At the r2SCAN level, Heusler MnCo2Sb shows a real part of the dielectric function at 633 nm of 19 and a dielectric loss factor ε″ at 633 nm wavelength of 6.4.
According to Stillinger-Weber (force field), zinc-blende gallium nitride (+1.6% strain along the [110] axis, no transverse cell relaxation) has a strain energy of 3.240 meV/atom and an axial stress under uniaxial loading (tensile positive) of 5.614 GPa.
At the r2SCAN level, MnCe2N3 (space group Immm) shows a logarithmic volume derivative of the magnetic moment of 1.47 and a bulk modulus −V(∂P/∂V) of 156 GPa.
At the HSE06+D3 level, HfZrS3Se (space group Pm) (+2% uniaxial strain along [001], other dimensions held) (remark: without LO-TO splitting) shows a highest-frequency Γ mode without LO–TO splitting of 320 cm^-1.
At the r2SCAN level, AgPdO5As (space group C2/c) shows a bulk-to-shear modulus ratio of 3.00, a longitudinal speed of sound of 5.03 km/s, a vt of 2.42 km/s, a mean sound speed of 2.72 km/s, a Debye temperature of 350 K and a minimum phonon thermal conductivity of 1.0 W/mK.
According to PBEsol, NbGeAs (space group P4/nmm) has an electronic DOS in a window of about ±0.2 eV centered on the Fermi energy of 0.298 states/eV per atom.
According to HSE06 + SOC, the Al0.5625Ga0.4375As0.8125P0.1875/AlSb0.1875P0.8125 interface (substrate: GaAs(001)) has a barrier height for holes going from Al0.5625Ga0.4375As0.8125P0.1875 to AlSb0.1875P0.8125 of 0.065 eV, a theoretical energy gap of Al0.5625Ga0.4375As0.8125P0.1875 of 1.920 eV and a theoretical energy gap of AlSb0.1875P0.8125 of 1.522 eV.
At the r²SCAN+rVV10 level, Tl6I5Br (space group C2/m) shows an electron density-of-states effective mass of 0.68 m_0, a conduction band effective density of states Nc at room temperature of 1.4e+19 cm^-3, an energy separation to the next conduction band of 0.71 eV, a mh* of 0.41 m_0, a density-of-states mass md* for holes of 0.96 m_0 and a valence band effective density of states Nv at room temperature of 2.3e+19 cm^-3.
According to r2SCAN, the (103) surface of Hf3CN2 (space group Immm) has an E_vac − EF of 2.4 eV.
According to r2SCAN, AgPt(PO4)2 (space group P-1) has an elastic stiffness constant C24 of -1.0 GPa, an elastic stiffness constant C25 of 14.4 GPa, an elastic stiffness constant C26 of 1.6 GPa, an elastic stiffness constant C34 of 13.4 GPa, an elastic stiffness constant C35 of 24.7 GPa and an elastic stiffness constant C36 of 8.9 GPa.
At the rVV10 level, C3H3N7O3 (space group P-1) (-1.6% isotropic strain within the (100) plane) shows a strain energy of 0.569 meV/atom and an average in-plane normal stress (+ tensile, − compressive) of -0.556 GPa.
According to r²SCAN + SOC, Bi2Rh (space group P21/c) (remark: The undoped crystal's own electrons and holes change the coefficient by 10 μV/K or more up to 10²⁰ per cm³ at 300 K, up to 10²¹ at 600 K and up to 10²¹ at 900 K, and the second set's often at heavier doping and lower temperature too. Those values, of which some even have their sign reversed, hang on the overlap, and on giving electrons and holes the same relaxation time. HSE06 gives these bands no gap) has a S (undoped, highest-σ direction, 300 K) of 12 μV K⁻¹, a S (undoped, highest-σ direction, 600 K) of 4 μV K⁻¹, a S (undoped, highest-σ direction, 900 K) of -3 μV K⁻¹, a thermoelectric power of the undoped crystal along its second-best conducting axis at room temperature of 7 μV K⁻¹, a thermoelectric power of the undoped crystal along its second-best conducting axis at 600 K of -13 μV K⁻¹ and a thermoelectric power of the undoped crystal along its second-best conducting axis at 900 K of -20 μV K⁻¹.
According to r2SCAN, Al2RhV2 (space group I4/mmm) has a Fermi-level density of states of 0.51 per eV per atom.
At the r²SCAN+rVV10 level, CBTSe (space group Ama2) shows a specific heat at constant volume at 298 K of 0.275 J/g·K.
At the r²SCAN+rVV10 with HSE06 band edges level, Pbcn Rh2O3(100) on I-4 Cu2ZnSnS4(001), fit 3 shows a barrier height for holes going from Rh2O3 to Cu2ZnSnS4 of -0.396 eV and a barrier height for electrons going from Cu2ZnSnS4 to Rh2O3 of 0.837 eV.
At the HSE06 level, AuHgPd4Zr2 (space group Cmmm) shows a polycrystalline P-wave velocity of 4.570 km/s, a S-wave velocity of the polycrystalline material of 2.343 km/s and a Debye temperature from elastic constants of 304.0 K.
According to r²SCAN+rVV10, CdBaGeS4 (space group Fdd2) has an energy above the hull (EAH) of 0.0 meV/atom, a cohesive energy of 4.05 eV atom⁻¹ and a volumetric mass density of 4.06 g/cm3. In the lab, it shows a density of 4.08 g/cm³ (orthorhombic, calculated from X-ray cell).
At the HSE06 level, Rh2Si3Te3 (space group R-3) shows a theoretical smallest direct gap of 1.17 eV.
According to r2SCAN, In4YLa (space group F-43m) has a mean Bader charge on lanthanum atoms of 1.16 e, a mean Bader charge on yttrium atoms of 1.41 e and a mean Bader charge on indium atoms of -0.64 e.
At the r2SCAN level, potassium dodecahydro-closo-dodecaborate (space group Fm-3) shows an energy above the hull (EAH) of 0.0 meV/atom, a cohesive energy of 4.41 eV atom⁻¹ and a volumetric mass density of 1.24 g/cm3.
According to LDA, MgCu3 (space group Pm-3m) (in the unit cell of Cu3Ag) has a theoretical band gap of 0.0 eV.
According to r²SCAN with HSE06 band edges, N on S's site in Ag2TeS3 (space group Cc) (site 4a at 0.23 0.23 0.1) (remark: further charges may be stable) has a number of unpaired electrons in the +2 charge state of 1, a number of unpaired electrons in the +1 charge state of 0.00 and a number of unpaired electrons in the -1 charge state of 0.00.
At the r2SCAN level, SnIn2Ni3 (space group P6/mmm) shows an elastic shear modulus of 53 GPa and an E-modulus of 139 GPa.
According to r2SCAN, Mo3W4V4 (space group I4/mmm) has a Fermi-level density of states of 0.54 per eV per atom.